Computed values

When Mo6AlGe [Pm-3] is calculated with PBEsol+DMFT, the coefficient of the T-linear term in the electronic heat capacity is 10.872 mJ/(mol K²).
We ran r2SCAN on NiPtGa [P6₃/mmc] and found that its E above hull is 29 meV per atom, its cohesion energy is 4.86 eV per atom, its density of states at the Fermi level is 0.30 per eV per atom, its unenhanced Sommerfeld coefficient γ is 2.13 mJ/(mol K²), its density is 13.62 g/cm3 and its DFT+SOC formation energy is -0.451 eV per atom.